Computed values

Formula & Space group & System & Theory & Remark & Result \\
\hline
HfMnSiH & P4/nmm, tetragonal & - & r²SCAN & - & G 101 GPa; Young's modulus 252 GPa \\
TiIrCu & Cmcm, orthorhombic & - & r²SCAN & - & ħω_p 3.65 eV; RMS Fermi velocity 3.11 ×10⁵ m/s; ρ·λ 13.5 ×10⁻¹⁶ Ω m²; lowest free-carrier plasma energy 3.05 eV; ħω_p (max) 4.11 eV; resistivity scaling figure of merit ρλ for the best axis 12.2 ×10⁻¹⁶ Ω m² \\
Ba3CeSe7 & Imm2 & - & r²SCAN+rVV10 & - & normalized first moment of the occupied Se 4p projected density of states about the VBM -1.69 eV \\
ZnIn$_2$TeSe$_3$ & P1, triclinic & - & HSE06+SOC & - & intrinsic Seebeck coefficient at 900 K -480 μV K⁻¹ \\
La$_8$P$_3$OS$_4$ & R$\bar{3}$m, rhombohedral & - & r²SCAN+rVV10 & - & electric field gradient V$_{zz}$ at P -0.45 ×10²¹ V/m²; EFG asymmetry parameter η at the P site 0.46; electric field gradient V$_{zz}$ at O 0.34 ×10²¹ V/m²; EFG asymmetry parameter η at the O site 0.00; unsigned quadrupole coupling constant (QCC) of O 0.208 MHz; max. NQR freq. (O) 0.062 MHz \\
Ni$_2$As$_2$O$_7$ & P1, triclinic & - & r²SCAN+U & - & elastic constant C$_{11}$ 180 GPa; elastic constant C$_{12}$ 74.2 GPa; elastic constant C$_{13}$ 95.2 GPa; elastic constant C$_{22}$ 198 GPa; elastic constant C$_{23}$ 77.3 GPa; elastic constant C$_{33}$ 231 GPa \\
Rb$_5$NaH$_6$ & P$\bar{6}$2m, hexagonal & - & r²SCAN & - & mass density 2.595 g/cm3; mean nearest-neighbor separation 2.789 Å; a-axis lattice constant 6.940 Å; c lattice constant 6.999 Å; average distance d$_{avg}$ from Na to the 6 nearest atoms 2.711 Å; average distance d$_{avg}$ from Rb to the 6 nearest atoms 2.944 Å \\
PbFCl-type SrClF & - & missing fluorine atom ($\mathrm{v_{F}}$), Δμ at the growth limit of lowest defect ΔH$_f$ & r²SCAN with HSE06 band edges & - & formation energy at the VBM for charge state +1 -4.95 eV; formation energy at the VBM for charge state 0 0.40 eV; formation energy at the VBM for charge state -1 7.30 eV \\
CsLiCd$_2$Cl$_6$ & C2/c, monoclinic & - & r²SCAN+rVV10 & - & average volume per atom 32.5 A^3/atom \\
(001)-oriented Sr$_2$CaSn$_5$ surface & Cmcm, orthorhombic & CaSn$_3$-terminated, with Sn beneath & r²SCAN & - & work function Φ 3.93 eV \\
Lu3BC3 & Cmcm & - & r²SCAN+SOC & The undoped crystal's own electrons and holes change the coefficient by 10 μV/K or more up to 10²¹ per cm³ at 300 K, up to 10²¹ at 600 K and up to 10²¹ at 900 K, and the second set's often at heavier doping and lower temperature too. Those values, of which some even have their sign reversed, hang on the overlap, and on giving electrons and holes the same relaxation time. r2SCAN can close a real gap & c-axis Seebeck coefficient α$_c$ (undoped, T = 300 K) -32 μV K⁻¹; c-axis Seebeck coefficient α$_c$ (undoped, T = 600 K) -57 μV K⁻¹; c-axis Seebeck coefficient α$_c$ (undoped, T = 900 K) -77 μV K⁻¹ \\
Ti4Cr2Ge5 & Ibam & (110) surface & the study of adsorption in HSE06 (starting from r²SCAN's structures) & - & H adsorption energy (HSE06) -0.494 eV \\
Rb3AsO3 & P213 & - & r²SCAN & - & d$_{NN}$(As–O) 1.77 Å; d$_{NN}$(Rb–O) 2.78 Å \\
melt-quenched amorphous Si$_{0.71}$Ta$_{0.19}$Ti$_{0.1}$O$_{1.07}$N$_{0.68}$ & - & - & r²SCAN & a learned potential made the glass & theoretical band gap including tail states 2.278 eV \\
RuPdZnSn & Pmmm, orthorhombic & - & r²SCAN & - & density of states at the Fermi energy including spin-orbit interaction 0.38 per eV per atom \\
Mg2CdO3 & P-3m1 & at 6 GPa & HSE06 & - & theoretical E$_g$^dir 4.006 eV \\